Calculated properties

compound  space group  functional  remark  result
IrAs  P63/mmc  DFT-PBE  -  net magnetic moment 0.00 μB/formula unit
Fe2PtPd3Ni2  Amm2  DFT-PBE  another spin order may be lower  magnetic moment per formula unit 9.04 μB
LaN  P3121  DFT-r2SCAN  -  magnetic moment 0.00 μB per formula unit
SrCu2Sn2  C2/m  r2SCAN+rVV10  -  total magnetic moment 0.00 μB per formula unit
SrMg3In2  C2/m  r2SCAN+rVV10  -  magnetic moment per formula unit 0.00 μB
Ag2FeF8  P-3m1  r2SCAN+U  -  magnetic moment per formula unit 0.00 μB
L21 Ru2MnGe  -  revTPSS  in its own antiferromagnetic order  total spin moment 0.00 μB/formula unit
IrAl3  Pm-3n  DFT-PBE  -  net moment 0.00 μB/formula unit
MnPdPtO6  P312  rev-vdW-DF2  another spin order may be lower  total spin moment per formula unit 3.00 μB
Zr2Cu2Ga3  Cmcm  DFT-r2SCAN  -  net magnetic moment 0.00 μB/formula unit
Sc2Te  Pnma  DFT-r2SCAN  -  magnetic moment per formula unit 0.00 μB
Mn7Sb2S10  C2/m  r2SCAN+rVV10  -  net magnetic moment 0.00 μB/formula unit
Heusler Co2FeSi  -  LAK  -  net magnetic moment per f.u. 6.0 μ_B
VTaO4  P21/c  DFT-PBEsol  other calculations of this phase find no net moment  total spin moment per formula unit 2.00 μB
TaCo2Be  P4/mmm  DFT-PBEsol  -  magnetic moment 0.00 μB per formula unit
Y16CuSi11  P-4  DFT-r2SCAN  the magnetic order is undecided  net moment 1.89 μB/formula unit
HgTa2O6  R32  DFT-r2SCAN  -  total magnetic moment 0.00 μB/formula unit
WCo5  Cmmm  DFT-r2SCAN  another spin order may be lower  net moment 5.57 μB/formula unit
Na2AgSrF8  P-1  DFT-r2SCAN  -  total spin moment 0.00 μB/formula unit
NdMnGe  Pnma  DFT-r2SCAN  4f moments left out  total magnetic moment 0.00 μB/formula unit
GaAlPSe  R-3m  optB86b-vdW  -  total magnetic moment 0.00 μB/formula unit
pyrochlore Lu2Sn2O7  -  DFT-r2SCAN  -  magnetic moment 0.00 μB per formula unit
In2TiFCl4  P4/mmm  DFT-PBEsol  another spin order may be lower  total spin moment per formula unit 1.00 μB
LiSrVO4  Cmcm  DFT-r2SCAN  -  total magnetic moment 0.00 μB/formula unit
MnFe4Ni5  P4/m  r2SCAN+rVV10  another spin order may be lower  magnetic moment per formula unit 18.72 μB
SrGa2GeN4  Cmc21  DFT-r2SCAN  -  total spin moment 0.00 μB per formula unit
Sr2FeGaO5  Ima2  r2SCAN+U  -  net magnetic moment 0.00 μB/formula unit
BaSrMgIrO6  F-43m  DFT-r2SCAN  -  net magnetic moment 0.00 μB per formula unit
Tl2GeAs2S6  P-3  rev-vdW-DF2  -  net moment per formula unit 0.00 μB
Li3Cr2O5  P-1  r2SCAN+U  the magnetic order is undecided  magnetic moment 5.0 μB/formula unit
BeCdSn2As4  I-4  DFT-r2SCAN  -  total spin moment 0.00 μB per formula unit
Mn3Al4  Immm  DFT-r2SCAN  other calculations of this phase find no net moment  net magnetic moment 8.71 μB per formula unit